DFT results

Formula	Space group	System	Functional	Remark	Surface energy γ [J m⁻²]
O3RaZr(211) slab	Pm-3m	-	r2SCAN meta-GGA	-	1.32
Ge3Pr3Sm2(0001) slab	P63/mcm	-	r2SCAN meta-GGA	-	0.95
BLa3Sb(310) slab	Pm-3m	-	r2SCAN meta-GGA	-	0.81
Al2O7Si2(010) slab	P-1	-	r2SCAN meta-GGA	-	1.15
Mg3Rh2Zn4(100) slab	C2/m	d_slab = 4.2 Å	DFT (PBEsol)	-	1.58
F7In2Tl(031) slab	Imm2	-	r2SCAN+rVV10	-	0.55
Bi12O28RhTa2Tc(001) slab	P1	-	r2SCAN meta-GGA	may be polar	0.57
CdCsHoTe3(130) slab	Cmcm	-	r2SCAN+rVV10	-	0.39
NiSi2	Fm-3m	(311) surface, 4.9 Å film	r2SCAN meta-GGA	-	1.67
V3MoN4	P-6m2	(40-41) surface	r2SCAN meta-GGA	-	2.95
Al2F9Sc(10-10) slab	P-3m1	a half layer of F termination above AlF, 2 F and ScF	r2SCAN meta-GGA	-	0.86
La3In5	Cmcm	(110) surface, ending in half a plane of In over La	r2SCAN meta-GGA	-	0.90
NbTa3Ti(100) slab	C2/m	TaNb termination above TiTa	r2SCAN meta-GGA	-	2.63
C2V5(31-1) slab	C2/c	-	r2SCAN meta-GGA	-	3.10
LaMn2Si2(105) slab	I4/mmm	-	r2SCAN meta-GGA	-	1.38
As3Hf2(111) slab	P4/nmm	-	r2SCAN meta-GGA	-	0.84